Calculated properties

1. W3B2 (Cmmm), spin-orbit: if heavy: Eliashberg theory (on r2SCAN's linear response, with PBEsol's spin-orbit correction) coherence length without defects in r2SCAN, with any correction for spin-orbit coupling 138 nm, spread of the superconducting gap over the Fermi surface in r2SCAN, with any correction for spin-orbit coupling 20 %, product of λ and the phonons' mean square energy in r2SCAN, with any correction for spin-orbit coupling 572 meV²
2. Lu₂Sr₃O₆ (I4/mmm), electrons as charge carriers: HSE06 + spin-orbit coupling Seebeck coefficient at 300 K (doping 1e+18 per cm³) -377 μV/K, Seebeck coefficient at 300 K (doping 1e+19 per cm³) -189 μV/K, Seebeck coefficient at 300 K (doping 1e+20 per cm³) -57 μV/K, Seebeck coefficient at 300 K (doping 1e+21 per cm³) -30 μV/K
3. FeSbP (Pmn2₁), on the lattice of RuSbP: r²SCAN elastic Debye temperature 444.8 K
4. a-B₀.₄₆Al₀.₂₈Si₀.₂₆O₀.₆₅₂N₀.₆₅₂: r2SCAN+rVV10 (remark: a learned potential made the glass) mean Born charge (Al) 2.80 e, mean Born charge (B) 2.03 e, mean Born charge (N) -2.10 e, mean Born charge (O) -1.83 e, mean Born charge (Si) 3.22 e
5. LiNa₃Fr₂P₂ (Pm): r²SCAN (remark: doubtful) hole mass (harmonic mean over directions) 1.175 m_e
6. SrAgIn11 (C2/m): r²SCAN resistivity times mean free path along worst axis 19.6 ×10⁻¹⁶ Ω m²
7. LiFr₂F₃ (C2/m): r²SCAN mean electron mass 0.39 electron masses
8. orthorhombic KAs(001)/tetragonal Sr₃SiO₅(101): r2SCAN+rVV10 with HSE06 band edges valence offset (film less substrate) 2.80 eV, conduction offset (film less substrate) -1.46 eV
9. Al₃FeZn₂O₈ (R3̄m): r2SCAN+U electron density of states mass 8.7 m_e, effective density of conduction states at 300 K 6.4e+20 per cm³, distance to the next conduction band of its spin 0.01 eV, hole mass 6.9 m_e, hole density of states mass 14 m_e, effective density of valence states at 300 K 1.3e+21 per cm³
10. CaNi3In2 (P6/mmm): r²SCAN nearest neighbours (Ni–In) 2.58 Å, nearest neighbours (Ca–In) 3.16 Å
11. Zn₃Mo₄Sc₂C₃ (C2/c): r²SCAN plasma frequency 2.37 eV, rms Fermi velocity 2.49 ×10⁵ m/s, resistivity times mean free path 23.8 ×10⁻¹⁶ Ω m², lowest plasma frequency 1.68 eV, highest plasma frequency 2.65 eV, resistivity times mean free path along best axis 19.2 ×10⁻¹⁶ Ω m²
12. Rb3K(O2)4 (I-42m): r2SCAN shifted to the HSE06 gap refractive index at 589 nm (across c) 1.52, refractive index at 589 nm (along c) 1.55
13. TeS (P1), electrons as charge carriers: HSE06 + spin-orbit coupling Seebeck coefficient at 600 K (doping 1e+18 per cm³) -543 μV/K, Seebeck coefficient at 600 K (doping 1e+19 per cm³) -347 μV/K, Seebeck coefficient at 600 K (doping 1e+20 per cm³) -173 μV/K, Seebeck coefficient at 600 K (doping 1e+21 per cm³) -94 μV/K
14. TlSrO₂Br (P2₁/m): LAK (remark: doubtful: it includes the strain energy of another functional's geometry) energy of formation -1.79 eV per atom
15. hexagonal TaB₂(101̄1) on monoclinic Al₂O₃(100): r2SCAN+rVV10 shortest distance across 2.52 Å, interface dipole 0.85 eV
16. (110) B₂NP surface (Pmc2₁), 5.0 Å film: HSE12 (remark: doubtful: it includes the strain energy of another functional's geometry) surface energy -0.24 J/m²
17. Al₂Pt₂RuCoTi₂ (C222): HSE (remark: doubtful: the cell and its end members may not have kept one structure) energy of mixing from TiCoPtAl and TiRuPtAl in the I-4m2 structure -110.3 meV/atom
18. BaGeAs₂ (C2/c): r2SCAN+rVV10 energy above hull 19 meV/atom, cohesive energy 3.85 eV/atom, density 5.30 g/cm³
19. TaAgS₃ (Cmcm): r2SCAN + spin-orbit coupling (remark: The undoped crystal's own electrons and holes change the coefficient by 10 μV/K or more up to 10¹⁹ per cm³ at 300 K, up to 10²⁰ at 600 K and up to 10²⁰ at 900 K, and the second set's often at heavier doping and lower temperature too. Those values hang on the gap, and on giving electrons and holes the same relaxation time. r2SCAN usually makes a gap too narrow. HSE06 gives these bands a gap of 0.41 eV) undoped Seebeck coefficient (300 K) 30 μV/K, undoped Seebeck coefficient (600 K) 28 μV/K, undoped Seebeck coefficient (900 K) 27 μV/K
20. Ba₃Te₂Se (P3̄m1): r2SCAN+rVV10 mean Bader basin volume (Ba) 29.4 Å³, mean Bader basin volume (Te) 55.0 Å³, mean Bader basin volume (Se) 45.7 Å³
21. Pd₄Zr₃P₄ (Pm): r²SCAN colour CIELAB (L*) 76, colour CIELAB (a*) 1, colour CIELAB (b*) 4, colour CIELAB (C*) 4
22. HgLi₂SiO₄ (Pnma): a fit to the RPA's screening (on r2SCAN's bands) inverse range of the screening 1.35 Å⁻¹
23. c-BN, point defect O_N: r2SCAN with HSE06 band edges (remark: further charges may be stable) unpaired electrons (charge +1) 0.00, unpaired electrons (charge 0) 1
24. NaPbInTe3 (P21/m): r2SCAN+rVV10 field gradient Vzz (Na) 1.15 ×10²¹ V/m², field gradient's asymmetry (Na) 0.01, quadrupole coupling size (Na) 2.89 MHz, highest NQR line (Na) 1.44 MHz, field gradient Vzz (Pb) -12.9 ×10²¹ V/m², field gradient's asymmetry (Pb) 0.15
25. Pt₄Ru₂Ni₃ (C2/m): r²SCAN electrons per atom (filled shells, Ni 3d) 8.8, band centre from the Fermi level (filled shells, Ni 3d) -1.90 eV, electrons per atom (filled shells, Ru 4d) 7.2, band centre from the Fermi level (filled shells, Ru 4d) -2.91 eV, electrons per atom (filled shells, Pt 5d) 8.9, band centre from the Fermi level (filled shells, Pt 5d) -4.04 eV
26. Ba3GeO5 (I4/mcm), electrons: HSE06 + spin-orbit coupling Seebeck coefficient at 300 K (doping 1e+18 per cm³) -381 μV/K, Seebeck coefficient at 300 K (doping 1e+19 per cm³) -193 μV/K, Seebeck coefficient at 300 K (doping 1e+20 per cm³) -60 μV/K, Seebeck coefficient at 300 K (doping 1e+21 per cm³) -72 μV/K
27. SnCuNaCl₆ (P3̄1c): r2SCAN+rVV10 nearest neighbours (Sn–Cl) 2.46 Å, nearest neighbours (Cu–Cl) 2.50 Å, nearest neighbours (Na–Cl) 2.78 Å
28. NiCo₃Fe₄B₄ (Amm2): r²SCAN lattice constant a 7.074 Å, lattice constant b 4.167 Å, lattice constant c 7.244 Å, density 7.810 g/cm³, mean distance to the nearest neighbour 2.114 Å
29. TaLaON₂ perovskite (Imma): r2SCAN+rVV10 density 9.23 g/cm³, energy above competing phases 46 meV/atom, cohesive energy 7.27 eV/atom
30. GaInBa₂O₅ (Imma): a fit to the RPA's screening (on r2SCAN's bands) inverse range of the screening 1.37 Å⁻¹
31. NiSb₃P₆O₂₄ (R3): HSE sizes of the largest moments within atomic spheres (Ni) 2.26 μB
32. RuTiP (P6̄2m): r²SCAN absorption of a small sphere in water (400 to 700 nm) 10 μm²/μm³, absorption of a small sphere in water (700 to 1350 nm) 3.9 μm²/μm³